DFT results

Q: What does r2SCAN give for Ta4CN in C2/m?
A: The Ta root mean square displacement (1D RMSD) at 298 K is 0.050 Å, the C root mean square displacement (1D RMSD) at 298 K is 0.059 Å and the N root mean square displacement (1D RMSD) at 298 K is 0.060 Å.

Q: What does r2SCAN give for rhodium(III) oxide hydroxide in Pmn21?
A: The Rh root mean square displacement (1D RMSD) at 298 K is 0.049 Å, the O root mean square displacement (1D RMSD) at 298 K is 0.063 Å and the H root mean square displacement (1D RMSD) at 298 K is 0.120 Å.

Q: What does r2SCAN give for MgZrWO6 in P42nm?
A: The Mg root mean square displacement (1D RMSD) at 298 K is 0.076 Å, the Zr root mean square displacement (1D RMSD) at 298 K is 0.083 Å, the W root mean square displacement (1D RMSD) at 298 K is 0.066 Å and the O root mean square displacement (1D RMSD) at 298 K is 0.077 Å.

Task: estimate the r2SCAN result for CCTO (CCTO).
Answer: Ca root mean square displacement (1D RMSD) at 298 K 0.085 Å, Cu root mean square displacement (1D RMSD) at 298 K 0.068 Å, Ti root mean square displacement (1D RMSD) at 298 K 0.070 Å and O root mean square displacement (1D RMSD) at 298 K 0.070 Å